First-principles data

PBEsol+SOC predicts that Co$_{3}$Fe$_{2}$Ni (space group C2/m) has a magnetic moment of 1.75 μ_B/atom. r²SCAN predicts that CCrGaTa (space group P6$_{3}$mc) has a magnetic moment of 0.00 μ_B/atom.